Calculated properties

crystal & space group & method & absorption cross section per particle volume (C_abs/V) for a small sphere immersed in water, 400 to 700 nm [μm²/μm³] & absorption cross section per particle volume (C_abs/V) for a small sphere immersed in water, 700 to 1350 nm [μm²/μm³] \\
\hline
Y2ScAl & P4/mmm & r²SCAN & 24 & 4.3 \\
orthorhombic Pd5CaSb3 & Cmcm, orthorhombic & r²SCAN & 25 & 5.3 \\
tetragonal Ga2In6Mg3 & I4/mmm, tetragonal & r²SCAN & 7.3 & 2.7 \\
hexagonal PtFe3Nb2 & P63/mmc, hexagonal & r²SCAN & 12 & 3.7 \\